Calculated properties

* Mn₂AgS₄ (Fd-3m): r2SCAN meta-GGA shortest Mn–S bond length 2.42 Å, shortest Ag–S bond length 2.45 Å
* Al₃Co (P6₃/mmc): r2SCAN meta-GGA shortest Co–Al bond length 2.38 Å
* Al₉Pd₂Mg (I4₁/amd): r2SCAN meta-GGA shortest Pd–Al bond length 2.60 Å, minimum Al–Al interatomic distance 2.65 Å, shortest Mg–Al bond length 3.21 Å
* Fe₈Ni₃Ba₂Sb₂O₂₂ (C2/m): r2SCAN+U shortest Fe–O bond length 1.89 Å, shortest Ni–O bond length 1.90 Å, shortest Sb–O bond length 1.96 Å, shortest Ba–O bond length 2.85 Å
* Sn₂ZnEr (P4/nmm): r2SCAN meta-GGA shortest Zn–Sn bond length 2.79 Å, minimum Sn–Sn interatomic distance 3.05 Å, shortest Er–Sn bond length 3.12 Å
* Bi₂Pd₉Zr (P4/mmm): r2SCAN meta-GGA minimum Pd–Pd interatomic distance 2.80 Å, shortest Zr–Pd bond length 2.80 Å, shortest Pd–Bi bond length 2.87 Å
* InY₃Te₂ (Immm): r2SCAN+rVV10 shortest Y–In bond length 3.04 Å, shortest Y–Te bond length 3.09 Å
* Cu2Au (Pnma): r2SCAN meta-GGA minimum Cu–Cu interatomic distance 2.60 Å, shortest Cu–Au bond length 2.62 Å